Task: estimate the r2SCAN result for orthorhombic LaYIn2 (Pmmm).
Answer: energy above hull 11 meV/atom, cohesive energy 3.85 eV/atom, states at Fermi level 0.54 per eV per atom, unenhanced Sommerfeld coefficient 5.12 mJ/(mol K²) and density 6.65 g/cm³

Q: What does r2SCAN give for tetragonal Gd2Pd2Cd (P4/mbm)?
A: The energy above hull is 0.0 meV/atom, the cohesive energy is 4.23 eV/atom, the states at Fermi level is 0.63 per eV per atom, the unenhanced Sommerfeld coefficient is 7.40 mJ/(mol K²) and the density is 9.49 g/cm³.

Q: What does r2SCAN give for orthorhombic Ca8Cu3In4N5 (Immm)?
A: The energy above hull is 0.0 meV/atom, the cohesive energy is 3.83 eV/atom, the states at Fermi level is 0.12 per eV per atom, the unenhanced Sommerfeld coefficient is 5.6 mJ/(mol K²) and the density is 4.43 g/cm³.

Task: estimate the r2SCAN result for ScNbMo14 (Cmmm).
Answer: energy above hull 27 meV/atom, cohesive energy 5.58 eV/atom, states at Fermi level 0.50 per eV per atom, unenhanced Sommerfeld coefficient 18.7 mJ/(mol K²) and density 9.63 g/cm³